First-principles data

1. Al2Ga2Eu(100) surface [I4/mmm], t_film = 6.3 Å: HSE (remark: doubtful) spin polarization around the Fermi energy -13.11 %
2. V2TaTiO6 [R3]: r²SCAN+rVV10 spin polarization around the Fermi energy -18.38 %, maximum site-projected spin moment 2.127 Bohr magnetons
3. Ga3Co4Ge [P4/mmm], iridium atom occupying a cobalt lattice site (Ir_Co) (8-fold site), 1 of 16 replaced: r²SCAN (remark: doubtful: the average over energy may be far from the value at the Fermi level itself, and can even change the other way) spin polarization around the Fermi energy 21.66 %
4. Mn2Rb3CsSb4 [Amm2]: DFT-LDA spin polarization around the Fermi energy 5.30 %, maximum site-projected spin moment 3.578 Bohr magnetons
5. Ni2CoV2Si4 [P3m1], neutral silicon vacancy (Vac_Si) (next to 1 Co, 3 Ni and 6 Si), simulation box of 36 atoms: r²SCAN (remark: doubtful: the cells may be in different spin or electronic states, so their differences needn't come from the stated change) spin polarization around the Fermi energy 15.76 %, net spin magnetisation per cell 6.645 Bohr magnetons, maximum site-projected spin moment 1.075 Bohr magnetons
6. Ni2PtCo3(001) surface [I41/amd], t_film = 10.5 Å: SOGGA (remark: doubtful) spin polarization around the Fermi energy -79.05 %
7. V9O17 [P-1], under biaxial strain of +1.5% in the (001) plane: LAK spin polarization around the Fermi energy 99.95 %
8. MoNbSeTe3 [P3m1], under biaxial strain of -1.5% in the (0001) plane: rVV10 spin polarization around the Fermi energy -5.71 %, maximum site-projected spin moment 0.273 Bohr magnetons, total energy per atom referenced to zero strain 4.922 meV per atom, ⟨σ∥⟩ (tension positive) -2.062 GPa